Simulation summary

ordered CdS₀.₇₅Se₀.₂₅ [No. 38]
functional: GGA-PBE
unit-cell volume (16 atoms): 430.6 Å³
volume per atom: 26.91 Å³

bcc gold
functional: EAM (force field)
unit-cell volume: 33.44 Å³
number of atoms in the cell: 2

TaPO [No. 14]
functional: GGA-PBE
unit-cell volume (12 atoms): 174.4 Å³
volume per atom: 14.53 Å³

CuPt-ordered Ga₂SbAs
functional: PBE+D3(BJ)
unit-cell volume (hexagonal axes): 313.1 Å³
number of formula units Z: 3
volume per atom: 26.09 Å³

TaPdAl2 [P4/mmm]
functional: r²SCAN
unit-cell volume: 61.36 Å³
number of atoms in the cell: 4

ordered In₀.₅Ga₀.₅Te [No. 160]
functional: PET-OMAD-S+D3(BJ) (machine-learned potential)
unit-cell volume (hexagonal axes, 12 atoms): 362.4 Å³

ZnSnSe₂ [No. 6]
functional: GGA-PBEsol
unit-cell volume: 102.8 Å³
number of atoms in the cell: 4

CrPSe₂S [No. 43]
functional: GGA-PBE
unit-cell volume (80 atoms): 1781 Å³

B5P2NSb2 [R3m]
functional: PET-OMat-S (machine-learned potential)
unit-cell volume (hexagonal axes): 399.3 Å³
number of formula units Z: 3

ScTa₂Ga₄ [No. 139]
functional: SCAN+rVV10
unit-cell volume (14 atoms): 234.0 Å³

Nb₂RuAg₃ [No. 194]
functional: mBEEF
unit-cell volume: 203.3 Å³
number of atoms in the cell: 12
volume per atom: 16.94 Å³

Th₃Au₄ [No. 148]
functional: GGA-PBEsol
unit-cell volume (hexagonal axes): 1000 Å³
number of atoms in the cell: 42
volume per atom: 23.82 Å³